DFT results

With r2SCAN with hybrid band edges, we obtain for the interface between amorphous Sr₀.₆Hf₀.₄O₁.₄ and Si (remark: a learned potential made the glass; this method failed its lab check) an electron barrier of 1.389 eV and a hole barrier of 3.064 eV.
With r2SCAN+rVV10, we obtain for a-Ge–Sb–Te–Se (20 at.% Ge, 29 at.% Sb, 44 at.% Te and 7 at.% Se) (remark: a learned potential made the glass) a harmonic heat capacity (100 K) of 0.182 J/(g K), a harmonic heat capacity (150 K) of 0.203 J/(g K), a harmonic heat capacity (200 K) of 0.211 J/(g K), a harmonic heat capacity (250 K) of 0.216 J/(g K), a harmonic heat capacity (300 K) of 0.218 J/(g K) and a harmonic heat capacity (400 K) of 0.220 J/(g K).
Calculations on Pt₂Si₂Sr₃ (space group Immm) with r2SCAN yield a plasma frequency of 3.27 eV, a rms Fermi velocity of 3.98 ×10⁵ m/s, a resistivity times mean free path of 21.0 ×10⁻¹⁶ Ω m², a lowest plasma frequency of 1.47 eV, a highest plasma frequency of 4.87 eV and a resistivity times mean free path along best axis of 10.7 ×10⁻¹⁶ Ω m².
Calculations on C12H26Cl2N6O12Pd (space group P-1) with HSE06 yield a calculated least direct gap of 4.01 eV and a calculated band gap with spin-orbit coupling of 3.96 eV.
Calculations on C on O's site next to Zr on In's site in bixbyite In2O3 (space group Ia-3) with HSE06 (remark: at or just beyond a band edge in HSE06) yield a transition level above valence band (0/-1) of 2.80 eV and a transition level below conduction band (0/-1) of -0.20 eV.
With HSE06, we obtain for F₅Hg₂Rb (space group Immm) a calculated widest gap near the Fermi level of 3.235 eV and a calculated gap between filled and empty levels of 3.235 eV.
With r2SCAN, we obtain for Al₃CrHf₂ (space group P6₃/mmc) a mean Bader charge (Hf) of 0.98 e, a mean Bader charge (Cr) of -0.73 e and a mean Bader charge (Al) of -0.41 e.
With r2SCAN + spin-orbit coupling, we obtain for holes in Ga2TeSe4 (space group I4/m) a highest power factor over relaxation time (with a coefficient of at least 100 microvolt per K, 300 K) of 9.5 ×10¹⁰ W/(m K² s).